HSE06 predicts that La2(SO4)3 [C2/c, no. 15] has a computed direct band gap of 7.45 eV and a bandgap calculated with spin–orbit coupling (SOC) of 7.39 eV.